Computed values

crystal & space group & functional & result \\
\hline
TmMo2SbO9 & C2/c & DFT-r2SCAN & 5p orbital population per Sb atom (occupied states) 1.5; barycentre of the filled part of the Sb 5p band referenced to the valence band edge E_v -3.12 eV; 2p orbital population per O atom (occupied states) 4.8; barycentre of the filled part of the O 2p band referenced to the valence band edge E_v -2.64 eV \\
CaAgIn3 & I4mm & DFT-r2SCAN & 4d orbital population per Ag atom (occupied states) 9.8; silver 4d band centre (filled states only, Fermi level at zero) -5.31 eV; 5s orbital population per In atom (occupied states) 1.2; indium 5s band centre (filled states only, Fermi level at zero) -5.54 eV; 5p orbital population per In atom (occupied states) 2.4; indium 5p band centre (filled states only, Fermi level at zero) -2.82 eV \\
SmZnSn & P63/mmc & DFT-r2SCAN & 5p orbital population per Sn atom (occupied states) 3.4; tin 5p band centre (filled states only, Fermi level at zero) -2.50 eV \\
C24H16F4N2O4 & P-1 & r2SCAN+rVV10 & 2p orbital population per C atom (occupied states) 2.7; barycentre of the filled part of the C 2p band referenced to the valence band edge E_v -4.72 eV; 1s orbital population per H atom (occupied states) 0.7; barycentre of the filled part of the H 1s band referenced to the valence band edge E_v -5.65 eV; 2p orbital population per O atom (occupied states) 4.7; barycentre of the filled part of the O 2p band referenced to the valence band edge E_v -3.03 eV \\
MnFe2Ge2 & Pmma & DFT-r2SCAN & 4p orbital population per Ge atom (occupied states) 3.1; germanium 4p band centre (filled states only, Fermi level at zero) -3.75 eV \\
orthorhombic barium disilicide & - & DFT-r2SCAN & 5p orbital population per Ba atom (occupied states) 6.0; barycentre of the filled part of the Ba 5p band referenced to the valence band edge E_v -13.34 eV; 3p orbital population per Si atom (occupied states) 3.1; barycentre of the filled part of the Si 3p band referenced to the valence band edge E_v -2.19 eV \\
ZnIn5Se8 & F-43m & r2SCAN+rVV10 & 3d orbital population per Zn atom (occupied states) 10; zinc 3d band centre (filled states only, Fermi level at zero) -8.23 eV; 5s orbital population per In atom (occupied states) 1.1; indium 5s band centre (filled states only, Fermi level at zero) -7.06 eV; 5p orbital population per In atom (occupied states) 1.6; 4p orbital population per Se atom (occupied states) 4.6 \\
Ca2Rh4Ge3Sb & P-4m2 & DFT-r2SCAN & 5s orbital population per Sb atom (occupied states) 1.5; antimony 5s band centre (filled states only, Fermi level at zero) -10.46 eV; 5p orbital population per Sb atom (occupied states) 3.4; antimony 5p band centre (filled states only, Fermi level at zero) -4.18 eV \\
Cs3La2PuTe6 & C2/m & r2SCAN+rVV10 & 5p orbital population per Cs atom (occupied states) 6.0; barycentre of the filled part of the Cs 5p band referenced to the valence band edge E_v -8.70 eV; 5d orbital population per La atom (occupied states) 1.8; 4f orbital population per La atom (occupied states) 0.2; barycentre of the filled part of the La 4f band referenced to the valence band edge E_v -1.08 eV; 6d orbital population per Pu atom (occupied states) 2.1 \\
L21 LaCu2In & - & DFT-r2SCAN & 5s orbital population per In atom (occupied states) 1.2; indium 5s band centre (filled states only, Fermi level at zero) -5.56 eV; 5p orbital population per In atom (occupied states) 2.4; indium 5p band centre (filled states only, Fermi level at zero) -2.14 eV \\
Mn6SiB2 & Immm & DFT-r2SCAN & 3d orbital population per Mn atom (occupied states) 5.8; manganese 3d band centre (filled states only, Fermi level at zero) -2.74 eV; 3p orbital population per Si atom (occupied states) 3.2; silicon 3p band centre (filled states only, Fermi level at zero) -4.64 eV; 2p orbital population per B atom (occupied states) 2.8; boron 2p band centre (filled states only, Fermi level at zero) -4.72 eV \\
Y3Ge2Se & Immm & DFT-r2SCAN & 4p orbital population per Se atom (occupied states) 4.6; selenium 4p band centre (filled states only, Fermi level at zero) -3.81 eV \\
NiMnTaO6 & P42nm & r2SCAN+U & 3d orbital population per Ni atom (occupied states) 8.0; nickel 3d band centre (filled states only, Fermi level at zero) -3.43 eV; 3d orbital population per Mn atom (occupied states) 4.7; manganese 3d band centre (filled states only, Fermi level at zero) -4.17 eV; 5d orbital population per Ta atom (occupied states) 2.3; tantalum 5d band centre (filled states only, Fermi level at zero) -4.20 eV \\
AgSe2 & Pnnm & DFT-r2SCAN & 4d orbital population per Ag atom (occupied states) 9.7; silver 4d band centre (filled states only, Fermi level at zero) -4.24 eV; 4p orbital population per Se atom (occupied states) 4.4; selenium 4p band centre (filled states only, Fermi level at zero) -3.49 eV \\
C13H17NO3S3 & P-1 & r2SCAN+rVV10 & 2p orbital population per C atom (occupied states) 2.9; barycentre of the filled part of the C 2p band referenced to the valence band edge E_v -5.63 eV; 1s orbital population per H atom (occupied states) 0.7; barycentre of the filled part of the H 1s band referenced to the valence band edge E_v -6.24 eV; 2p orbital population per O atom (occupied states) 4.8; barycentre of the filled part of the O 2p band referenced to the valence band edge E_v -4.66 eV \\
(ClO2)NbF6 & Pmmn & r2SCAN+rVV10 & 4d orbital population per Nb atom (occupied states) 2.2; barycentre of the filled part of the Nb 4d band referenced to the valence band edge E_v -2.91 eV; 3p orbital population per Cl atom (occupied states) 2.6; barycentre of the filled part of the Cl 3p band referenced to the valence band edge E_v -6.44 eV; 2p orbital population per O atom (occupied states) 4.3; barycentre of the filled part of the O 2p band referenced to the valence band edge E_v -2.92 eV \\